Compound; Space group; Functional; ΘD (elastic) [K]
orthorhombic InTi₄; Immm; DFT (PBEsol); 352.7